DFT results

Crystal & Symmetry & Method & Cell volume [Å³] & Number of formula units Z & Volume per atom [Å³] \\
\hline
Zn₂Pb₂As₃P & C2, no. 5 & DFT-PBEsol & 408.3 & 2 & 25.52 \\